First-principles data

Formula  Symmetry  Case  Functional  Result  measured
RbNaPu2Br8  P2/m, #10  -  r²SCAN+rVV10  energy above the convex hull 78 meV atom⁻¹; cohesion energy 3.64 eV/atom; density ρ 4.75 g/cm³; ΔH_f (incl. SOC) -1.845 eV/atom  -
Rb2MgPd2O6  C2/m  -  r2SCAN  energy above the convex hull 0.0 meV atom⁻¹; cohesion energy 3.94 eV/atom; density ρ 5.30 g/cm³  -
TlOCl  Pmmn  sheet, 3 layers  rVV10  cleavage energy E_cl 0.28 J m-2  -
hexagonal boron nitride  -  vacancy-H pair (V_B–H_i)  r2SCAN  acceptor ionization energy (0/−1) 1.14 eV; (−1/−2) level relative to the valence band maximum 3.22 eV  -
Ti4ZnAl11  P4mm, #99  -  r2SCAN  unscreened free-carrier plasma energy ħω_p 3.56 eV; minimum unscreened plasma energy over polarizations 2.46 eV; lowest plasmon energy 16.46 eV; solar absorptance of an opaque sample 44 %; T_vis of a 10 nm film 17 %; hyperbolic bandwidth 0.00 eV  -
PdGa2Br8  C2/m, #12  -  HSE06  computed min. direct gap 2.77 eV; computed fundamental gap including spin–orbit effects 2.60 eV  -
Ag2Se  P4/nmm  -  r²SCAN+rVV10  heat of formation -0.10 eV/atom  Ag2Se (α (naumannite), P212121): formation enthalpy -42.73 kJ/mol (solid-state EMF cell)
MoFe6Al5  Immm, #71  -  r2SCAN  electric field gradient V_zz at Mo -3.20 ×10²¹ V/m²; electric field gradient asymmetry η at the molybdenum nucleus 0.67; Mo NQCC (absolute value) 1.70 MHz; highest Mo NQR frequency 0.476 MHz  -
V2SiO4  Imma, #74  -  r2SCAN  heat of formation -2.62 eV/atom  -
Ca9In4  I4/m, #87  (101) surface plane, 9.8 Å film  PBEsol  surface energy 0.63 J m-2  -
BaPd2P2  P4/mmm, #123  -  r2SCAN  T_c using a Morel–Anderson pseudopotential μ* of 0.10 0.17 K; T_c using a Morel–Anderson pseudopotential μ* of 0.16 0.00 K  -
Zr3Ni4Bi4  I-42m, #121  -  r2SCAN  rms displacement of Zr along c at 298 K 0.069 Å; u_rms of Zr perpendicular to c at 298 K 0.068 Å; rms displacement of Ni along c at 298 K 0.076 Å; u_rms of Ni perpendicular to c at 298 K 0.075 Å; rms displacement of Bi along c at 298 K 0.074 Å; u_rms of Bi perpendicular to c at 298 K 0.074 Å  -
YTi2Si2  I4/mmm, #139  -  r2SCAN  plasma energy 2.32 eV; RMS Fermi velocity 3.48 ×10⁵ m/s; ρλ 34.1 ×10⁻¹⁶ Ω m²; min. plasma freq. 2.26 eV; max. plasma freq. 2.34 eV; figure of merit ρλ along the optimal transport axis 33.7 ×10⁻¹⁶ Ω m²  -
Ta2Fe7  Fmmm  -  r2SCAN  Fermi-level density of states g(E_F) in the presence of SOC 0.51 per eV per atom; cohesive energy with SOC 5.29 eV/atom  -
Ti2Cu3  I4/mmm  -  r2SCAN  logarithmic derivative of the magnetic moment with respect to volume 1.15; bulk modulus −V(∂P/∂V) 147 GPa  -
La3TaO7  C2221  -  PBEsol  lowest ω_opt(Γ) (< 0 if imaginary) 21.90 1/cm; orientationally averaged electronic relative permittivity ε_r,∞ 4.845; direction-averaged n(0) 2.201  -